compound, theory, shortest nearest-neighbour distance across the interface [Å]
ZnTe(110)/Cu₂O(110), r²SCAN+rVV10, 1.99